Calculated properties

* AuO6SbSr2 (space group C2/m, monoclinic): GGA-PBEsol total (electronic + ionic) dielectric constant 13.6
* Rb2Pt3Te4 (space group Fmmm): r²SCAN+rVV10 V/N 30.9 Å^3/atom
* amorphous O0.6667Zr0.3333, Ag interstitial (Ag_i): HSE06 (remark: this method missed its lab check; a learned potential made the glass; often inside a band) SD of vertical charge transition level from E_VBM across defect sites (q: +2 → +3) 0.12 eV, SD of vertical charge transition level from E_VBM across defect sites (q: +1 → +2) 0.20 eV
* MnAgAu4Al2 (space group R-3m): r²SCAN Mn-3d N(EF) per eV per Mn atom 0.47, Ag-4d N(EF) per eV per Ag atom 0.056, Au-5d N(EF) per eV per Au atom 0.077, Al-3p N(EF) per eV per Al atom 0.38
* CoGeMnNi (space group F-43m, cubic): r²SCAN calculated energy band gap 0.00 eV
* half-Heusler AgAsMg: r²SCAN 11 component of the elastic stiffness tensor in Voigt notation 97.0 GPa, 12 component of the elastic stiffness tensor in Voigt notation 52.2 GPa, 44 component of the elastic stiffness tensor in Voigt notation 30.3 GPa
* Ti5Zn (space group P-62m, hexagonal): r²SCAN DOS at the Fermi level 0.49 per eV per atom
* AsCsTe (space group I-4, tetragonal), (211) surface plane: r²SCAN+rVV10 (remark: perhaps lowered by a distortion) surface formation energy 0.20 J/m²
* Al5N3P2 (space group R-3m): optPBE-vdW DOS within ~0.2 eV of EF 0.180 states/eV per atom
* Al2BrI (space group C2/m, monoclinic), in the unit cell of Ga2IBr: rVV10 (remark: without LO-TO splitting) highest Γ-point phonon frequency 508 cm^-1
* Mg4ZnSe5 (space group I-4), temperature: 300: derived from AMSET without the carriers' screening of phonons (r²SCAN's bands fitted to HSE06's, with spin-orbit coupling), and from the phonons' Boltzmann equation (r²SCAN+rVV10) peak n-type ZT at 600 K with the lattice thermal conductivity scaled from 300 K 0.0294
* BiCuSe3Sn (space group P2_1/m, monoclinic): r²SCAN+rVV10 average electron effective mass 0.26 m_0
* MoS3SnTe (space group P3m1, trigonal): r²SCAN+D3(BJ) formation energy per atom -0.47 eV atom⁻¹
* C14H12BrNO2 (space group Pc, monoclinic): r²SCAN+rVV10 magnitude of e²qQ/h at the Br site 548 MHz, maximum bromine nuclear quadrupole resonance (NQR) frequency 274 MHz
* YPd9Ag2 (space group P4/mmm): r²SCAN bulk modulus 151 GPa
* CuSi3SrY (space group Fmmm, orthorhombic): r²SCAN average net Bader charge per Sr atom 1.33 e, average net Bader charge per Y atom 1.67 e, average net Bader charge per Cu atom -0.60 e, average net Bader charge per Si atom -0.80 e
* MgZr4Zn3 (space group P4/mmm): r²SCAN ε2^inter(3 eV) 15, ε2^inter(5 eV) 5.8
* Ti2WAl3 (space group Cmmm): LAK (remark: doubtful: it includes the strain energy of another functional's geometry) formation energy per atom -0.31 eV atom⁻¹
* BiScS3 (space group P21/m), interstitial Bi: HSE06 (remark: further charges may be stable) (3+/2+) level relative to the valence band maximum 1.68 eV, (3+/2+) level's depth below the conduction band minimum 0.13 eV, (2+/1+) level relative to the valence band maximum 1.76 eV, (2+/1+) level's depth below the conduction band minimum 0.06 eV, (1+/0) level relative to the valence band maximum 1.80 eV, (1+/0) level's depth below the conduction band minimum 0.01 eV
* AgAu5In2 (space group Pbam, orthorhombic): r²SCAN reflectance at 450 nm 64 %, reflectance at 550 nm 75 %, reflectance at 633 nm 77 %, reflectance at 650 nm 77 %
* C8Hf3NbTa4 (space group P2/m, monoclinic), B dopant on a C site (B_C) (next to 3 Hf, 1 Nb and 2 Ta), 1/16 substitution: HSE06 (remark: doubtful: it includes the strain energy of another functional's geometry) substitutional energy 0.50 eV
* CMnZr (space group P-62m, hexagonal): r²SCAN real part ε1 of the complex permittivity for 633 nm light 12, imaginary part of the dielectric constant at a wavelength of 633 nm 27
* PtSr (space group Cmcm, orthorhombic): r²SCAN Drude plasma energy ħΩ_p 1.57 eV, r.m.s. Fermi speed 4.14 ×10⁵ m/s, λ × ρ0 96.4 ×10⁻¹⁶ Ω m², min. plasma freq. 1.03 eV, largest principal value of ωp 1.91 eV, ρλ along the most favorable axis 61.7 ×10⁻¹⁶ Ω m²
* B4FeLu (space group Pbam, orthorhombic): r²SCAN average net Bader charge per Lu atom 1.76 e, average net Bader charge per Fe atom 0.47 e, average net Bader charge per B atom -0.56 e
* AsBa3Ga3 (space group Imm2, orthorhombic): r²SCAN crystallographic density Dx 5.23 g/cm3, energy relative to the most stable decomposition products 120 meV per atom, atomization energy per atom 3.23 eV atom⁻¹, Fermi-level density of states 0.40 per eV per atom
* Ac3Al5O14Sn (space group P321, trigonal): r²SCAN 3p-projected electron count per Al site in the occupied bands 0.7, centroid of the occupied Al 3p PDOS (E_VBM = 0) -2.93 eV, 6d-projected electron count per Ac site in the occupied bands 1.0, centroid of the occupied Ac 6d PDOS (E_VBM = 0) -2.25 eV, 5f-projected electron count per Ac site in the occupied bands 0.4, centroid of the occupied Ac 5f PDOS (E_VBM = 0) -1.89 eV
* CdTe, Mn_i migration, doubly positive, unpaired electrons: 5: HSE06 (remark: The lowest form's or the saddle's largest moves, in the smaller cell and then in HSE06, add up to over 0.8 Å, so HSE06's value is less sure) ΔEm for 3D migration 0.61 eV
* trigonal SrMg2Sb2 (0001) on top of rhombohedral RbErS2 (0001): r²SCAN+rVV10 ideal work of separation (W_sep) 0.18 J/m², minimum interfacial distance 3.66 angstrom, dipole potential step across the interface 0.85 eV
* HgIn2NpCl6 (space group R3): r²SCAN+rVV10 convex hull distance ΔE_hull 172 meV per atom, atomization energy per atom 3.32 eV atom⁻¹, crystallographic density Dx 4.22 g/cm3, ΔEf with SOC -1.427 eV atom⁻¹
* Ni3S2 (space group R32): BEEF-vdW spin moment at the Ni site 0.00 μB
* AlAsGaSb (space group R3m, rhombohedral): GGA-PBEsol (remark: without LO-TO splitting) highest Γ-point phonon frequency 358 cm^-1
* BaCs3K7Sb4 (space group R3m, rhombohedral), (10-11) surface plane: r²SCAN (remark: perhaps lowered by a distortion) surface formation energy 0.31 J/m²